Calculated properties

Compound; Symmetry; Functional; Polycrystalline P-wave velocity [km/s]; Transverse acoustic velocity v_T in polycrystalline form [km/s]; Elastic Debye temperature θ_D [K]; lab value
ordered SrLuCuSe₁.₅S₁.₅; Cm, No. 8; PBEsol; 3.991; 2.226; 265.1; -
β-mercuric sulfide; -; LDA; 3.356; 1.428; 165.0; "HgS (cinnabar, P3121): longitudinal speed of sound 2.4 km/s, transverse speed of sound 1.27 km/s; HgS (phase not stated): Debye temperature 152 K (calorimetric, extrapolated to 0 K)"